Calculated properties

1. Ga in place of Si at the interface of C49-TiSi2(021) on Si(110), 0.6×10¹⁴ per cm²: r²SCAN (remark: the contact is strongly strained; the reference site may not be converged; an idealized interface; this method failed its lab check) interface segregation energy E_seg with respect to bulk Si -0.96 eV, difference in dopant formation energy, interface minus bulk C49-TiSi2 -0.25 eV
2. Mo(110)–BiOBr monolayer interface: r2SCAN+rVV10 with HSE06 band edges (remark: this method failed a lab check: a barrier's change between two contacts, against spectra) Schottky barrier to the valence band 3.75 eV